First-principles data

r2SCAN run on In₂Si [Cmcm] finished: unit cell volume (Z = 4) = 326.9 Å³